Calculated properties

triclinic AuGaTe2 [P1, triclinic], biaxially strained by +0.5% in the (001) plane
functional: r²SCAN+D3(BJ)
maximum first-shell Au–neighbour separation r_max: 3.590 Å

monoclinic AgAuS2 [C2/m, monoclinic], biaxially strained by +0.75% in the (010) plane
functional: r²SCAN+D3(BJ)
maximum first-shell Au–neighbour separation r_max: 2.373 Å
strain along the (010) plane normal: -0.357 %